{"formula": "ordered PtSe0.5S1.5", "sg": "#12", "xc": "r2SCAN+rVV10", "shear modulus [GPa]": 24.4, "tensile modulus [GPa]": 61.8, "negative ratio of transverse to axial strain": 0.27, "crystal density [g/cc]": 7.56, "bulk modulus B [GPa]": 29.1, "universal elastic anisotropy index": 7.1}
{"formula": "cubic perovskite MnTlCl3", "sg": "#221", "xc": "r2SCAN+U+rVV10", "shear modulus [GPa]": 20, "tensile modulus [GPa]": 53}
{"formula": "Ga2ZnPtLa", "sg": "#44", "xc": "r²SCAN", "shear modulus [GPa]": 36.2, "tensile modulus [GPa]": 96.5, "negative ratio of transverse to axial strain": 0.33, "crystal density [g/cc]": 9.05, "bulk modulus B [GPa]": 96.5, "universal elastic anisotropy index": 0.50}
{"formula": "Zn2Sr2Si", "sg": "#12", "xc": "r²SCAN", "shear modulus [GPa]": 25.5, "tensile modulus [GPa]": 63.0, "negative ratio of transverse to axial strain": 0.23, "crystal density [g/cc]": 4.17, "bulk modulus B [GPa]": 38.9, "universal elastic anisotropy index": 0.56}